Calculated properties

- B2Cr3Ni (Fmm2): r2SCAN conventional cell volume (24 atoms) 222.0 Å³, volume per atom 9.250 Å³
- FeSi-type RuSi (P213): SCAN unit cell volume (Z = 4) 102.2 Å³
- A-type O3Y2 (P-3m1): PBEsol unit-cell volume (Z = 1) 66.25 Å³
- AlAs2Bi3Ga4 (Imm2): r2SCAN volume of the conventional unit cell (20 atoms) 560.5 Å³
- CdHgMg2S4 (I-42m): HSE06 cell volume 386.1 Å³, number of formula units Z 2
- CaZn5 (P6/mmm): r2SCAN volume of the unit cell (6 atoms) 102.1 Å³
- Ni4Ti3 (R-3): PET-OMat-S (machine-learned potential) unit-cell volume (hexagonal axes, 42 atoms) 550.3 Å³, volume per atom 13.10 Å³
- Ge4MoTaTi4Zr2 (I4mm): PBEsol unit cell volume (Z = 2) 394.8 Å³, volume per atom 16.45 Å³
- BaGd2NiO5 (Immm): r2SCAN unit cell volume (18 atoms) 252.9 Å³
- AgCl9 (P1): PBE conventional cell volume (10 atoms) 336.5 Å³
- KO3Br (P21/m): PBEsol conventional cell volume (Z = 2) 184.0 Å³
- CSe2 (R-3c): r2SCAN+rVV10 volume of the conventional unit cell (hexagonal axes, 72 atoms) 2075 Å³, volume per atom 28.82 Å³
- Pt4Ag (C2/m): HSE06 conventional cell volume (Z = 2) 154.9 Å³, volume per atom 15.49 Å³
- Rh4PtAl5 (P4/mmm): PET-MAD-S 1.6 (machine-learned potential) unit cell volume (Z = 1) 134.9 Å³, volume per atom 13.49 Å³
- AlB3N4 (Imm2): LDA unit-cell volume 160.4 Å³, number of atoms in the cell 16
- BPO4 (F-43m): r2SCAN unit-cell volume 318.1 Å³, number of formula units Z 4
- Ta2CrRh (Fm-3m): r2SCAN conventional cell volume 244.3 Å³, number of formula units Z 4
- GeSn (R3m): PBEsol unit cell volume (hexagonal axes) 860.9 Å³, number of formula units Z 15
- F4SnZn (Pnna): r2SCAN volume of the unit cell 331.4 Å³, number of formula units Z 4
- Pb2Te3Tl2 (I-4): LDA unit cell volume (Z = 4) 873.0 Å³, volume per atom 31.18 Å³
- C2GaSiTa4 (P-6m2): r2SCAN unit cell volume 111.6 Å³, number of formula units Z 1
- CuLaNiY (Amm2): PBEsol unit cell volume (8 atoms) 171.3 Å³
- MnSnS2 (R-3m): r2SCAN unit cell volume (hexagonal axes, Z = 3) 255.6 Å³
- NSc2Zn (Cmcm): r2SCAN volume of the unit cell (16 atoms) 240.9 Å³, volume per atom 15.06 Å³